Calculated properties

Compound, Symmetry, Theory, Remark, Result
Cs1 Te3 Tm1 Zn1, #63, PBE0, -, unit cell volume 875.0 Å³; number of formula units Z 4
tantalum mononitride (TaN), #189, PBEsol, -, unit cell volume 67.45 Å³; number of atoms in the cell 6; volume per atom 11.24 Å³
LaNiSb, P63/mmc, r2SCAN, -, unit cell volume 143.0 Å³; number of formula units Z 2
I1 O6 Pb1 Sc1, #149, MACE-MPA-0 (machine-learned potential), -, unit cell volume (9 atoms) 138.6 Å³
Co1 Ta7, #229, PBEsol, -, unit cell volume 266.7 Å³; number of atoms in the cell 16; volume per atom 16.67 Å³
Al3 Ni3 Si4, #229, r2SCAN, -, unit cell volume 532.0 Å³; number of atoms in the cell 40
La1 Mg1 Si1, #109, PET-OMAD-S (machine-learned potential), -, unit cell volume 293.4 Å³; number of atoms in the cell 12
C1 Ge1 Re2 Y1, #63, PBE, -, unit cell volume (Z = 4) 325.0 Å³; volume per atom 16.25 Å³
La1 Rh1 Zn11, #12, r2SCAN, -, unit cell volume (26 atoms) 409.2 Å³
Al2 Cu1 Ni1, #44, PET-MAD-S 1.6 (machine-learned potential), -, unit cell volume 101.8 Å³; number of formula units Z 2
S6 Se4 Sn4 V1, #156, r2SCAN+D3(BJ), -, unit cell volume (Z = 1) 348.6 Å³; volume per atom 23.24 Å³
P1 S3 Sb2 Sc6, #12, LDA, -, unit cell volume 456.2 Å³; number of atoms in the cell 24
Ag1 Au1 Ni2 Si4 Sr2, #21, HSEsol, -, unit cell volume (Z = 2) 353.1 Å³; volume per atom 17.66 Å³
As1 Te2, #12, rev-vdW-DF2, -, unit cell volume 347.8 Å³; number of atoms in the cell 12; volume per atom 28.98 Å³
Li5 Nb1 O9 Si2, #1, r2SCAN, -, unit cell volume (17 atoms) 189.2 Å³
Hf1 P2 Y1, #166, r2SCAN, -, "unit cell volume (hexagonal axes, 12 atoms) 240.6 Å³; volume per atom 20.05 Å³"
Co2 Ge1 La1 Si1, #107, PBEsol, doubtful: it relaxed to a cell whose proportions differ from the given one's by over 8%, unit cell volume (10 atoms) 160.5 Å³
B6 Mn22 Ru1, #8, r2SCAN, -, unit cell volume (Z = 2) 655.4 Å³
Co1 Ni2 O3, #194, r2SCAN+U, -, unit cell volume (Z = 2) 112.2 Å³
Ag16 Cd7 Ge8 Mo1 Se24 Te8, #8, r2SCAN+rVV10, -, unit cell volume 3462 Å³; number of formula units Z 2; volume per atom 27.05 Å³
Na2Ti12O25, P1, HSE06, -, unit cell volume (78 atoms) 960.2 Å³
sulvanite Cu3VS4, -, MS2, -, unit cell volume (8 atoms) 154.6 Å³
Co4 Cr4 Ga1 O16 Sc3, #3, r2SCAN, -, unit cell volume (Z = 1) 302.7 Å³; volume per atom 10.81 Å³
Al1 As7 Ga6, #160, r2SCAN, -, "unit cell volume (hexagonal axes, Z = 3) 955.9 Å³; volume per atom 22.76 Å³"
Ga1 Pd2 Zr1, #225, rVV10, -, unit cell volume 275.4 Å³; number of atoms in the cell 16
Ag3 Ga4 Pd1 Sr2, #115, r2SCAN, -, unit cell volume (Z = 1) 213.7 Å³
Ga2C4H12Te2IBr, P1, r2SCAN, -, unit cell volume 358.2 Å³; number of formula units Z 1
Mn4 S5 Zn1, #119, r2SCAN, -, unit cell volume 418.6 Å³; number of atoms in the cell 20
AlB2-type chromium diboride, #191, PBEsol, -, unit cell volume (3 atoms) 22.13 Å³; volume per atom 7.376 Å³
GaB3P2Sb2, Cmm2, PET-OMAD-S (machine-learned potential), -, unit cell volume 264.2 Å³; number of formula units Z 2
Au1 Pt1, #59, r2SCAN, -, unit cell volume 65.40 Å³; number of formula units Z 2; volume per atom 16.35 Å³
Mo15 O64 Te1 Zr8, #8, rev-vdW-DF2, -, unit cell volume 2666 Å³; number of formula units Z 2; volume per atom 15.15 Å³